hybrid DFT (HSE06) gives amorphous Si40La37Al23 oxynitride with 20% N (remark: a learned potential made the glass) a calculated electronic gap counting tail states of 4.330 eV.
hybrid DFT (HSE06) gives amorphous LaAlO₃ (remark: a learned potential made the glass) a calculated energy gap including localized tail states of 5.27 eV.
hybrid DFT (HSE06) gives amorphous La54Si46 oxynitride with 8% N (remark: a learned potential made the glass) a calculated electronic gap counting tail states of 4.896 eV.